First-principles data

Task: estimate the HSE06 result for InPd (space group P63/mmc).
Answer: cell volume (4 atoms) 81.39 Å³

Q: What does PBEsol give for fcc Ta?
A: The unit cell volume is 72.87 Å³ and the number of atoms in the cell is 4.

Task: estimate the LAK result for NaCl-type HfC.
Answer: unit cell volume (8 atoms) 101.4 Å³

Task: estimate the PBEsol result for MnFe2Ni (space group C2/m, #12) (remark: doubtful).
Answer: cell volume 82.92 Å³, number of formula units Z 2 and volume per atom 10.36 Å³

Q: What does GFN1-xTB (tight binding) give for GaAl2P3 (space group P3m1)?
A: The conventional cell volume (Z = 1) is 130.6 Å³.

Task: estimate the r2SCAN result for Mn3Pt5 (space group P2/m, #10).
Answer: unit cell volume 119.1 Å³ and number of atoms in the cell 8

Q: What does PBE give for SrCoOS (space group Pmmm, #47)?
A: The volume of the unit cell (4 atoms) is 73.73 Å³.

Task: estimate the PBEsol result for MoRe6Co (space group P-6m2, #187).
Answer: cell volume V 113.1 Å³, number of atoms in the cell 8 and volume per atom 14.14 Å³

Task: estimate the r2SCAN result for Zn2SnSiN4 (space group Pc, #7).
Answer: conventional cell volume 189.0 Å³ and number of formula units Z 2

Task: estimate the r2SCAN result for K4Ta2Se9 (space group P2/c).
Answer: unit cell volume 1043 Å³ and number of atoms in the cell 30

Q: What does r2SCAN+rVV10 give for Ba3Ge2H2O6 (space group R-3m, #166)?
A: The unit cell volume (hexagonal axes, Z = 3) is 621.7 Å³ and the volume per atom is 15.94 Å³.

Q: What does r2SCAN give for BaPdO3 (space group C2/m, #12)?
A: The cell volume (60 atoms) is 856.2 Å³ and the volume per atom is 14.27 Å³.

Q: What does PET-OMat-S (machine-learned potential) give for Mg2CrWO8 (space group Amm2, #38)?
A: The unit cell volume is 320.7 Å³ and the number of atoms in the cell is 24.

Task: estimate the PBE result for SnSiGe2 (space group Imm2, #44).
Answer: unit cell volume 412.1 Å³ and number of formula units Z 4

Q: What does r2SCAN+rVV10 give for CsCl-type ScPt?
A: The cell volume (Z = 1) is 35.23 Å³ and the volume per atom is 17.62 Å³.

Q: What does PBE give for Cr10BGe6 (space group P-31m, #162)?
A: The unit cell volume (Z = 1) is 214.2 Å³.

Q: What does PBEsol give for In3PSbAs (space group Pmm2, #25)?
A: The cell volume is 350.3 Å³ and the number of atoms in the cell is 12.

Task: estimate the r2SCAN+U result for KNiVO4 (space group R-3, #148).
Answer: cell volume V (hexagonal axes, Z = 6) 626.2 Å³

Task: estimate the r2SCAN+rVV10 result for Ca2O2BrCl2 (space group C2/m, #12).
Answer: conventional cell volume (Z = 2) 294.7 Å³ and volume per atom 21.05 Å³

Q: What does LDA give for Ba4Zr3TaO12 (space group Im-3m, #229)?
A: The cell volume V is 565.7 Å³ and the number of atoms in the cell is 40.

Task: estimate the SevenNet-l3i5 (machine-learned potential) result for Fe2Pd3Ag3 (space group P4mm, #99).
Answer: cell volume (8 atoms) 123.8 Å³ and volume per atom 15.47 Å³

Task: estimate the SevenNet-0 (machine-learned potential) result for AsTaO4 (space group P-4m2, #115).
Answer: unit cell volume (6 atoms) 68.47 Å³

Task: estimate the PBEsol result for gamma-Nb4N3 (space group I4/mmm, #139).
Answer: cell volume V 163.1 Å³ and number of formula units Z 2

Q: What does r2SCAN give for Cs2Pb2S3 (space group I2_13, #199)?
A: The unit cell volume (Z = 4) is 1196 Å³.